Na2CuO2 in Immm | DFT-PBEsol (remark: doubtful: the run may have ended in a false, metastable or unconverged electronic or spin state) | volume of the conventional unit cell 131.0 Å³ | number of formula units Z 2
SnCuAu₂ in P2₁/m, no. 11 | DFT-PBEsol | unit-cell volume (8 atoms) 138.5 Å³
h-scandium nitride | SevenNet-l3i5 (machine-learned potential) | unit cell volume (4 atoms) 54.42 Å³ | volume per atom 13.60 Å³
PtRbO₆I in P312, no. 149 | DFT-r2SCAN | unit cell volume 149.4 Å³ | number of atoms in the cell 9
GeBrF in P2₁/m, no. 11 | r2SCAN+rVV10 | unit cell volume (6 atoms) 137.8 Å³
HgGePAs in Cc, no. 9 | MACE-MPA-0 (machine-learned potential) | volume of the unit cell 391.0 Å³ | number of formula units Z 4
V₂HfP in Cmcm, no. 63 | MACE-MPA-0 (machine-learned potential) | conventional cell volume 238.4 Å³ | number of atoms in the cell 16
Al₆PtCa in P4/mmm, no. 123 | DFT-r2SCAN | volume of the unit cell (8 atoms) 154.7 Å³
MgBa₂Cl₄I₂ in I4/mmm, no. 139 | DFT-PBE | volume of the unit cell 707.3 Å³ | number of formula units Z 2
NH4SnI3 in Pnma | r2SCAN+rVV10 | cell volume V 818.6 Å³ | number of formula units Z 4
RuVO5 in P21/c | r2SCAN+rVV10 | unit cell volume (28 atoms) 288.4 Å³
AlHg₂CuSe₄ in I4̄, no. 82 | DFT-HSE06 | unit cell volume (Z = 2) 406.5 Å³ | volume per atom 25.41 Å³
Ti₃Tb₂Si₄ in P4₁2₁2, no. 92 | DFT-r2SCAN | cell volume (Z = 4) 646.9 Å³
Pd₃Cr in Pm3̄m, no. 221 | MACE-MPA-0 (machine-learned potential) | volume of the unit cell 60.41 Å³ | number of atoms in the cell 4 | volume per atom 15.10 Å³
Ga₂Ir in P6̄2m, no. 189 | DFT-PBEsol | cell volume (Z = 3) 132.2 Å³ | volume per atom 14.69 Å³
LaCaGe₃ in Fddd, no. 70 | DFT-r2SCAN | unit cell volume (80 atoms) 2084 Å³